DFT results

A defect pair of an interstitial H atom and Li replacing Ga in beta-gallium(III) oxide was studied in r²SCAN (remark: the host may rearrange around Li_Ga–H_i(+2)), where its binding energy E_b ((Li_Ga-H_i) (q = +2) formed from Li_Ga (q = +1) + H_i (q = +1), energy released on pairing) equals 0.13 eV.